We ran r2SCAN on monoclinic Ag<sub>2</sub>S<sub>3</sub>Se (space group Cc, no. 9) and found that its theoretical least direct gap is 1.53 eV. We ran derived from AMSET without the carriers' screening of phonons (r2SCAN's bands fitted to HSE06's, with spin-orbit coupling), and from the phonons' Boltzmann equation (r2SCAN+rVV10) on tetragonal CdMgP<sub>4</sub>Sn<sub>2</sub> (space group I-4, no. 82) and found that its peak figure of merit with holes at 600 K for the lattice scaled from 300 K is 0.264. We ran r2SCAN with the gap of HSE06, with independent particles on tetragonal lithium cyanamide (space group I4/mmm, no. 139) and found that its highest principal long-wave refractive index is 2.02 and its energy of the single oscillator that stands for its dispersion is 8.6 eV. We ran r2SCAN+rVV10 and r2SCAN on Cu2Ga2Te3S (space group C2) (remark: signs depend on the cell's orientation) and found that its piezoelectric strain coefficient (d14) is -1.9 pC/N, its piezoelectric strain coefficient (d16) is 1.9 pC/N, its piezoelectric strain coefficient (d21) is 1.1 pC/N, its piezoelectric strain coefficient (d22) is -0.1 pC/N, its piezoelectric strain coefficient (d23) is 0.1 pC/N and its piezoelectric strain coefficient (d25) is -2.4 pC/N. We ran r2SCAN on orthorhombic Al<sub>5</sub>As<sub>3</sub>GaP<sub>3</sub> (space group Pmm2, no. 25) and found that its density is 3.344 g/cm³, its mean distance to the nearest neighbour is 2.396 Å, its lattice constant a is 3.942 Å, its lattice constant b is 11.83 Å, its lattice constant c is 5.562 Å and its mean distance from the As site to its 4 nearest neighbours is 2.442 Å. When monoclinic CrFLaO<sub>4</sub> (space group C2/m, no. 12) is calculated with r2SCAN, the electron mass (at 4° from [10−1]) is 2.1 m_e, the electron mass (along b) is 2.5 m_e and the electron mass (at 16° from [101]) is 2.5 m_e. When orthorhombic Co<sub>2</sub>ScZr<sub>6</sub> (space group Immm, no. 71) is calculated with r2SCAN, the plasma frequency is 1.72 eV, the rms Fermi velocity is 1.37 ×10⁵ m/s, the resistivity times mean free path is 25.0 ×10⁻¹⁶ Ω m², the lowest plasma frequency is 1.71 eV, the highest plasma frequency is 1.73 eV and the resistivity times mean free path along best axis is 24.6 ×10⁻¹⁶ Ω m². We ran r2SCAN on orthorhombic GaPdPr (space group Pnma, no. 62) and found that its shear modulus is 22.1 GPa, its Young's modulus is 61.4 GPa, its Poisson ratio is 0.39, its density is 8.27 g/cm³, its hydrostatic bulk modulus is 89.0 GPa and its universal anisotropy index is 0.73. When cubic FeZn<sub>6</sub> (space group Fm-3m, no. 225) is calculated with r2SCAN, the largest atomic moment is 2.32 μB, the magnetisation is 0.00 T, the size of the spin polarisation at Fermi level is 0.00 % and the lead of parallel spins over the best other order is -10 meV per magnetic atom. We ran r2SCAN on La2Al3Ge (space group P-6m2) and found that its mean Bader charge (La) is 1.37 e and its mean Bader charge (Ge) is -2.19 e. We ran r2SCAN on monoclinic AgS<sub>3</sub>ScSr (space group P2<sub>1</sub>/m, no. 11) and found that its electron Frohlich coupling is 1.58, its electron polaron binding is 57 meV, its electron polaron mass is 0.80 m_e, its hole Frohlich coupling is 1.97, its hole polaron binding is 70 meV and its hole polaron mass is 1.3 m_e. When Bi<sub>2</sub>Se<sub>3</sub> (0001) [R-3m] on a BaMg<sub>2</sub>Bi<sub>2</sub> (0001) [P-3m1] substrate is calculated with r2SCAN+rVV10, the work of separation is 0.47 J/m² and the shortest distance across is 2.80 Å. We ran r2SCAN+rVV10 on C12H16INO2S (space group P21) and found that its energy above hull is 197 meV/atom, its cohesive energy is 4.56 eV/atom, its density is 1.86 g/cm³ and its formation energy with spin-orbit coupling is -0.165 eV/atom. We ran r2SCAN on Sr2RuTaO6 (space group Fm-3m) and found that its shear modulus is 78.9 GPa, its Young's modulus is 208 GPa, its Poisson ratio is 0.32, its density is 7.27 g/cm³, its hydrostatic bulk modulus is 192 GPa and its universal anisotropy index is 0.30. When Sb2O4(SO4) (space group P-1) is calculated with HSE06, the net magnetic moment is 0.00 μB per atom. We ran HSE06 on K2MnCl6 (space group Fm-3m) and found that its theoretical band gap is 2.00 eV.